Simulation summary

When SrNiF$_6$ (R-3m) is calculated with r2SCAN+U, the relative change in cell parameter a (%) for a relative volume change of 1% is 0.40 and the percentage change in lattice constant c for a volume change of 1% is 0.21.
When F on O's site in HfTiO4 (P2/c) (site 4g at 0.24 0.08 0.59, in the growth that favours it most) is calculated with r2SCAN with HSE06 band edges (remark: further charges may be stable), the formation energy ΔE$_f$ with the Fermi level at the center of the bandgap is -1.12 eV.
We ran HSE06 + spin-orbit coupling on orthorhombic Ca$_2$Si and found that its carrier concentration n = p in the undoped material at 600 K is 3.3e+16 cm^-3 and its carrier concentration n = p in the undoped material at 900 K is 7.8e+17 cm^-3.
We ran r2SCAN + spin-orbit coupling on holes in Cu$_3$VTe$_2$Se$_2$ (Cmm2) (remark: The undoped crystal's own electrons and holes change the coefficient by 10 μV/K or more up to 10¹⁸ per cm³ at 600 K and up to 10¹⁹ at 900 K, and the second set's often at heavier doping and lower temperature too. Those values hang on the gap, and on giving electrons and holes the same relaxation time. r2SCAN usually makes a gap too narrow) and found that its Seebeck coefficient at 900 K and a carrier concentration of 1e+18 cm⁻³ is 315 μV K⁻¹, its Seebeck coefficient at 900 K and a carrier concentration of 1e+19 cm⁻³ is 371 μV K⁻¹, its Seebeck coefficient at 900 K and a carrier concentration of 1e+20 cm⁻³ is 248 μV K⁻¹ and its Seebeck coefficient at 900 K and a carrier concentration of 1e+21 cm⁻³ is 120 μV K⁻¹.
We ran r2SCAN meta-GGA on BaSr$_2$SiO$_5$ (I4/mcm) and found that its atomic volume is 14.9 Å^3/atom.
We ran r2SCAN meta-GGA on BaTa$_2$O$_6$ (1 0 0) (Pbam) (O termination above O and O, from the bulk band edges) and found that its surface electron affinity is 2.92 eV.
When TiTe$_3$ (1 0 -1) (P2$_1$/m) is calculated with r2SCAN+D4, the work function φ is 4.52 eV.
When conduction electrons in Ca$_5$(PO$_4$)$_3$F (P6$_3$/m) is calculated with r2SCAN + spin-orbit coupling, the Seebeck coefficient at 300 K and a carrier concentration of 1e+18 cm⁻³ is -414 μV K⁻¹, the Seebeck coefficient at 300 K and a carrier concentration of 1e+19 cm⁻³ is -222 μV K⁻¹ and the Seebeck coefficient at 300 K and a carrier concentration of 1e+20 cm⁻³ is -74 μV K⁻¹.